Simulation summary

Mg6Pd2Zn (P-3m1) by r²SCAN+SOC -> conventional cell volume (Z = 1) 159.8 Å³
SrLa<sub>2</sub>MgIr (P4/mmm, no. 123) by r2SCAN meta-GGA -> unit-cell volume (Z = 1) 170.6 Å³
AgAuTe (Cmcm, no. 63) by HSE06 hybrid DFT -> unit cell volume 337.0 Å³, number of formula units Z 4
Ni<sub>3</sub>Pt<sub>2</sub>B<sub>2</sub> (C2/m, no. 12) by r2SCAN meta-GGA -> volume of the conventional unit cell (Z = 2) 146.6 Å³, volume per atom 10.47 Å³
Y<sub>2</sub>ScAl<sub>3</sub>N<sub>6</sub> (Pmmm, no. 47) by PET-OMat-S (machine-learned potential) -> cell volume 138.4 Å³, number of atoms in the cell 12
NaZn<sub>3</sub> (Pm-3m, no. 221) by PBE+D3(BJ) -> volume of the unit cell (Z = 1) 67.19 Å³
Hf2Sn2Te3SSe4 (P1) by r2SCAN meta-GGA -> unit cell volume 425.6 Å³, number of formula units Z 1
MgAuAs (Cmcm, no. 63) by HSE06 hybrid DFT -> cell volume V (Z = 4) 296.8 Å³
Nb<sub>2</sub>Mo<sub>3</sub> (I4/mmm, no. 139) by DFT (PBEsol) -> volume of the unit cell 161.1 Å³, number of atoms in the cell 10
TlInVO<sub>4</sub> (P-3m1, no. 164) by PBE+U -> volume of the unit cell (Z = 2) 239.4 Å³
CaY2O4 (Fd-3m) by MACE-MPA-0+D3(BJ) (machine-learned potential) -> volume of the unit cell 890.9 Å³, number of formula units Z 8
Li<sub>8</sub>CoO<sub>6</sub> (P6<sub>3</sub>cm, no. 185) by r²SCAN+U -> volume of the unit cell (30 atoms) 278.1 Å³